We ran DFT (PBEsol) on SnMgBa (space group No. 129) and found that its magnetic moment is 0.0 μB per atom.
We ran DFT (r2SCAN) on Mn₅Si₃B (space group No. 193) and found that its magnetic moment is 1.4 μB per atom.
When Ta₃S₂ (space group No. 39) is calculated with DFT (r2SCAN), the magnetic moment is 0.0 μB per atom.
When Nd₃NS₃ (space group No. 62) is calculated with r²SCAN+rVV10 (remark: 4f moments left out), the magnetic moment is 0.0 μB per atom.
When LiZn5Sn5VN12 (space group Pc) is calculated with DFT (r2SCAN), the magnetic moment is 0.0 μB per atom.
When AmCs₂O₄ (space group No. 139) is calculated with DFT (r2SCAN), the magnetic moment is 0.0 μB per atom.
When PaS₃O₁₂ (space group No. 176) is calculated with DFT (r2SCAN), the magnetic moment is 0.1 μB per atom.
When NaCeMo2O8 (space group I-4) is calculated with r²SCAN+U, the magnetic moment is 0.1 μB per atom.
When VAg₃O₄ (space group No. 114) is calculated with DFT (r2SCAN), the magnetic moment is 0.0 μB per atom.
We ran r²SCAN+U on V₂Y₂O₇ (space group No. 2) and found that its magnetic moment is 0.2 μB per atom.
We ran vdW-DF2 on SrCuCrS3 (space group P21/m) (spins up-down-up-down) and found that its magnetic moment is 0.0 μB per atom.
We ran r²SCAN+rVV10 on V₂Tl₂O₇ (space group No. 227) (remark: the magnetic order is undecided) and found that its magnetic moment is 0.0 μB per atom.
When PuFeKSe₃ (space group No. 11) is calculated with r²SCAN+rVV10, the magnetic moment is 0.0 μB per atom.
We ran r²SCAN+U on garnet-type V₃Sc₂Na₃O₁₂ and found that its magnetic moment is 0.0 μB per atom.
We ran DFT (r2SCAN) on Zr₈N₇ (space group No. 225) and found that its magnetic moment is 0.0 μB per atom.
We ran DFT (r2SCAN) on HfCoPdZn (space group F-43m) and found that its magnetic moment is 0.0 μB per atom.
When YLaTe₃ (space group No. 62) is calculated with DFT (r2SCAN), the magnetic moment is 0.0 μB per atom.
When In₈Ag₂SbAs₆Te₃ (space group No. 5) is calculated with DFT (r2SCAN), the magnetic moment is 0.0 μB per atom.
When GaPtNb₆ (space group No. 200) is calculated with DFT (r2SCAN), the magnetic moment is 0.1 μB per atom.
We ran DFT (r2SCAN) on K2BiCu3F12 (space group R-3m) and found that its magnetic moment is 0.2 μB per atom.
We ran DFT (r2SCAN) on GaAg₂Ba₄ (space group No. 166) and found that its magnetic moment is 0.1 μB per atom.
We ran DFT (r2SCAN) on Sc5C3As (space group Pbam) and found that its magnetic moment is 0.0 μB per atom.
When HfSc₅C₄ (space group No. 12) is calculated with DFT (r2SCAN), the magnetic moment is 0.1 μB per atom.
We ran DFT (PBEsol) on Cu₃Y₃Sb₄ (space group No. 220) and found that its magnetic moment is 0.0 μB per atom.